Computed values

Q: What does r2SCAN give for AuCdSb (gold cadmium antimonide) (F4̄3m)?
A: The total magnetic moment is 0.00 μB/formula unit.

Task: estimate the r2SCAN+rVV10 result for CaIn₂As₂ (calcium indium arsenide) (R3̄m).
Answer: total spin moment 0.00 μB per formula unit

Q: What does r2SCAN+rVV10 give for Ca2CdCl6 (C2/c)?
A: The magnetic moment is 0.00 μB per formula unit.

Q: What does r2SCAN give for Sc₃Ir₄Ga₈ intermetallic (Fm3̄m)?
A: The net magnetisation is 0.00 μB per formula unit.